Computed values

Pt4Zr4CN (C2/m) was studied in GGA-PBEsol, where its mean distance between the platinum site and the 3 closest atoms equals 2.253 angstrom.